{"compound": "Ag7InF12", "space_group": "R-3, rhombohedral", "method": "r²SCAN", "mean Bader charge (Ag) [e]": 0.92, "mean Bader charge (In) [e]": 2.17, "mean Bader charge (F) [e]": -0.72}
{"compound": "La5InSn2", "space_group": "I4/mcm, tetragonal", "method": "r²SCAN", "mean Bader charge (La) [e]": 1.08, "mean Bader charge (In) [e]": -1.52, "mean Bader charge (Sn) [e]": -1.93}
{"compound": "LaBTeO5", "space_group": "Pbca, orthorhombic", "method": "r²SCAN", "mean Bader charge (La) [e]": 2.28, "mean Bader charge (B) [e]": 2.41, "mean Bader charge (Te) [e]": 2.41, "mean Bader charge (O) [e]": -1.42}
{"compound": "Hf4ZnP", "space_group": "I422, tetragonal", "method": "r²SCAN", "mean Bader charge (Hf) [e]": 0.77, "mean Bader charge (Zn) [e]": -1.25, "mean Bader charge (P) [e]": -1.83}
{"compound": "La2CoGa", "space_group": "P2_1/m, monoclinic", "method": "r²SCAN", "mean Bader charge (La) [e]": 1.07, "mean Bader charge (Co) [e]": -1.11, "mean Bader charge (Ga) [e]": -1.02}
{"compound": "KB3N2H12", "space_group": "Cmcm, orthorhombic", "method": "r²SCAN", "mean Bader charge (K) [e]": 0.86, "mean Bader charge (B) [e]": 1.98, "mean Bader charge (N) [e]": -1.56, "mean Bader charge (H) [e]": -0.31}
{"compound": "La2Pt4AgGe3", "space_group": "P-4m2, tetragonal", "method": "r²SCAN", "mean Bader charge (La) [e]": 1.70, "mean Bader charge (Pt) [e]": -1.03, "mean Bader charge (Ag) [e]": -0.07, "mean Bader charge (Ge) [e]": 0.26}
{"compound": "BaBi3", "space_group": "Cmcm", "method": "r2SCAN+rVV10", "mean Bader charge (Ba) [e]": 1.19, "mean Bader charge (Bi) [e]": -0.40}